In2ScN3 in P-3m1, cell parameters taken from In2AlN3 | DFT (r2SCAN) | theoretical band gap 2.09 eV
TlLi2Sb in Fm-3m | r2SCAN+D3(BJ) | theoretical band gap 0.44 eV